Computed values

* Zn<sub>2</sub>CaCs<sub>2</sub>Se<sub>2</sub>S<sub>2</sub> in C2/m: HSE06 hybrid DFT unit cell volume (Z = 2) 515.3 Å³, volume per atom 28.63 Å³
* ordered Pb<sub>2</sub>ZnSe<sub>0.5</sub>Te<sub>2.5</sub> in Pm: PET-MAD-S 1.6 (machine-learned potential) unit cell volume 403.4 Å³, number of atoms in the cell 12
* AlInO<sub>3</sub> in R3: SevenNet-0+D3(BJ) (machine-learned potential) unit cell volume (hexagonal axes) 637.1 Å³, number of formula units Z 12
* PdMoTa<sub>2</sub> in P4/mmm: PET-OMat-S (machine-learned potential) unit cell volume (Z = 1) 67.42 Å³, volume per atom 16.85 Å³
* orthorhombic distrontium germanide: HSE06 hybrid DFT unit cell volume 407.2 Å³, number of atoms in the cell 12
* PbCuO<sub>4</sub>H<sub>4</sub> in Pc: r²SCAN+rVV10 unit cell volume 205.4 Å³, number of formula units Z 2
* HfSi2O6 in C2: SevenNet-l3i5 (machine-learned potential) unit cell volume (18 atoms) 292.5 Å³
* calcite-type vanadium(III) borate: r2SCAN meta-GGA unit cell volume (hexagonal axes) 269.7 Å³, number of atoms in the cell 30
* Pb<sub>2</sub>AgLiBr<sub>6</sub> in R3: DFT (PBEsol) unit cell volume (hexagonal axes, 30 atoms) 890.6 Å³, volume per atom 29.69 Å³
* Heusler LaAu2In in Fm-3m: SevenNet-l3i5 (machine-learned potential) unit cell volume (16 atoms) 381.6 Å³
* PbMn<sub>4</sub>Nb in F-43m: r2SCAN meta-GGA unit cell volume 416.3 Å³, number of formula units Z 4
* IrMnSi in Pnma: MACE-MPA-0 (machine-learned potential) unit cell volume (12 atoms) 168.0 Å³
* PbSi<sub>8</sub>C in Cm: DFT (PBEsol) (remark: doubtful: the cell's symmetry or starting geometry may have kept it from a lower structure) unit cell volume (20 atoms) 389.2 Å³
* Cs2TiTe3 in Cmcm: r²SCAN+rVV10 unit cell volume 999.1 Å³, number of atoms in the cell 24, volume per atom 41.63 Å³
* VTiGe in P4/nmm: PET-MAD-S 1.6 (machine-learned potential) unit cell volume 90.42 Å³, number of formula units Z 2
* CuAuLi8 in I41/a: HSE12s unit cell volume (40 atoms) 662.6 Å³